Computed values

rhombohedral AlGaSb2 (R3m) by r2SCAN (remark: doubtful: differences from other cells or methods may come from unequal k-meshes, smearings or other settings) -> isotropically averaged linear thermal expansion coefficient (TEC) at 300 K 5.993 ppm/K, linear thermal expansion coefficient perpendicular to the c axis at 300 K 5.876 ppm/K, linear expansion coefficient α∥c at 300 K 6.229 ppm/K, Grüneisen constant γ at 300 K 0.744, absolute entropy at 298.15 K 138.88 J/(mol K)
monoclinic K2Mg(SO4)2·6H2O (P21/c) by r2SCAN -> vibrational entropy S_vib at T = 50 K 53 J/(mol K), vibrational entropy S_vib at T = 100 K 152 J/(mol K), vibrational entropy S_vib at T = 200 K 329 J/(mol K), vibrational entropy S_vib at T = 298 K 474 J/(mol K), vibrational entropy S_vib at T = 600 K 815 J/(mol K), vibrational entropy S_vib at T = 1000 K 1122 J/(mol K); vs measured: standard entropy 536 J/(mol K) for K2Mg(SO4)2(H2O)6 (monoclinic)
hexagonal Ga3PtPd2Zr3 (P-6) by r2SCAN -> energy above the ground-state hull 4 meV atom⁻¹, crystal binding energy relative to isolated atoms 5.28 eV per atom, N(EF) 0.40 per eV per atom, unenhanced Sommerfeld coefficient γ 8.37 mJ/(mol K²), ρ_calc 9.42 g cm⁻³, heat of formation with spin-orbit effects included -0.899 eV per atom
trigonal ZnAg10Mg6 (P-31m) by r2SCAN -> energy above the ground-state hull 88 meV atom⁻¹, crystal binding energy relative to isolated atoms 2.46 eV per atom, N(EF) 0.31 per eV per atom, unenhanced Sommerfeld coefficient γ 12.6 mJ/(mol K²), ρ_calc 6.97 g cm⁻³
orthorhombic neodymium cobalt oxide (NdCoO3) (Pnma) by r2SCAN+U -> vibrational entropy S_vib at T = 50 K 5.0 J/(mol K), vibrational entropy S_vib at T = 100 K 21.0 J/(mol K), vibrational entropy S_vib at T = 200 K 59.0 J/(mol K), vibrational entropy S_vib at T = 298 K 93.0 J/(mol K), vibrational entropy S_vib at T = 600 K 168.0 J/(mol K), vibrational entropy S_vib at T = 1000 K 229.0 J/(mol K)
monoclinic Zn2LaSr2As4 (C2/m) by r2SCAN+rVV10 -> energy above the ground-state hull 44 meV atom⁻¹, crystal binding energy relative to isolated atoms 3.75 eV per atom, N(EF) 0.26 per eV per atom, unenhanced Sommerfeld coefficient γ 5.49 mJ/(mol K²), ρ_calc 5.58 g cm⁻³
monoclinic W4ScO12 (C2/m) by r2SCAN+U -> energy above the ground-state hull 81 meV atom⁻¹, N(EF) 0.10 per eV per atom, unenhanced Sommerfeld coefficient γ 3.9 mJ/(mol K²), ρ_calc 7.64 g cm⁻³, total DOS at the Fermi energy calculated with SOC 0.11 per eV per atom
hexagonal SnZnHf4C2 (P-6m2) by r2SCAN -> energy above the ground-state hull 52 meV atom⁻¹, crystal binding energy relative to isolated atoms 6.41 eV per atom, N(EF) 0.29 per eV per atom, unenhanced Sommerfeld coefficient γ 5.52 mJ/(mol K²), ρ_calc 11.38 g cm⁻³, heat of formation with spin-orbit effects included -0.732 eV per atom
a-B-Si-Al-O (cation ratio B:Si:Al = 37:37:26) by r2SCAN+rVV10 (remark: a learned potential made the glass) -> S_vib(300 K) 1.68 k_B per atom, zero-point energy (ZPE) 110 meV atom⁻¹
orthorhombic RuNb3 (Cmcm) by r2SCAN -> energy above the ground-state hull 14 meV atom⁻¹, crystal binding energy relative to isolated atoms 6.63 eV per atom, N(EF) 0.59 per eV per atom, unenhanced Sommerfeld coefficient γ 5.60 mJ/(mol K²), ρ_calc 9.42 g cm⁻³
monoclinic Ru2CoLa8 (C2/m) by r2SCAN -> energy above the ground-state hull 71 meV atom⁻¹, crystal binding energy relative to isolated atoms 4.59 eV per atom, N(EF) 0.96 per eV per atom, unenhanced Sommerfeld coefficient γ 24.8 mJ/(mol K²), ρ_calc 6.48 g cm⁻³
tetragonal Pd5CoTe (P4/mmm) by r2SCAN -> energy above the ground-state hull 31 meV atom⁻¹, crystal binding energy relative to isolated atoms 4.08 eV per atom, N(EF) 0.34 per eV per atom, unenhanced Sommerfeld coefficient γ 5.53 mJ/(mol K²), ρ_calc 10.28 g cm⁻³, heat of formation with spin-orbit effects included -0.140 eV per atom